Simulation summary

DFT (r2SCAN) run on N₂SrZr (#166) finished: rigidity modulus = 117 GPa, Young modulus = 283 GPa
DFT (r2SCAN) run on Li₄O₇P₂ (#2) finished: rigidity modulus = 32.3 GPa, Young modulus = 81.8 GPa, Poisson ratio (ν) = 0.27, crystallographic density D_x = 2.37 g cm⁻³, bulk modulus of elasticity = 56.5 GPa, universal anisotropy index A^U = 0.59
DFT (r2SCAN) run on Co₇V (#187) finished: rigidity modulus = 84 GPa
r²SCAN+rVV10 run on Ga₂Te₃ (#14) finished: rigidity modulus = 9.9 GPa, Young modulus = 25.3 GPa, Poisson ratio (ν) = 0.28, crystallographic density D_x = 5.30 g cm⁻³, bulk modulus of elasticity = 17.9 GPa, universal anisotropy index A^U = 2.4; vs observed: Ga2Te3 (cubic, F-43m): density = 5.57 g/cm³ (298 K)
DFT (r2SCAN) run on CaLaO₂ (#141) finished: rigidity modulus = 69 GPa, Young modulus = 174 GPa
DFT (r2SCAN) run on ScSbSe (P4/nmm) finished: rigidity modulus = 40.1 GPa, Young modulus = 98.4 GPa, Poisson ratio (ν) = 0.23, crystallographic density D_x = 5.58 g cm⁻³, bulk modulus of elasticity = 59.3 GPa, universal anisotropy index A^U = 0.84
DFT (r2SCAN) run on LiGe (I41/amd) finished: rigidity modulus = 29 GPa, Young modulus = 72 GPa
DFT (r2SCAN) run on GeNiSe (#14) finished: rigidity modulus = 61.9 GPa, Young modulus = 156 GPa, Poisson ratio (ν) = 0.26, crystallographic density D_x = 6.98 g cm⁻³, bulk modulus of elasticity = 109 GPa, universal anisotropy index A^U = 0.79
r²SCAN+rVV10 run on Ba₃O₈Sr (#12) finished: rigidity modulus = 43 GPa, Young modulus = 111 GPa
r²SCAN+U run on KFeO2 (Cc) finished: rigidity modulus = 24 GPa, Young modulus = 64 GPa
r²SCAN+U run on AlGa₇Mo₈O₃₂ (#42) finished: rigidity modulus = 107 GPa, Young modulus = 276 GPa
DFT (r2SCAN) run on PbFCl-type LaSeF (P4/nmm) finished: rigidity modulus = 41 GPa, Young modulus = 107 GPa